C40 niobium disilicide by r²SCAN+D3 -> unit-cell volume (9 atoms) 128.9 Å³, volume per atom 14.32 Å³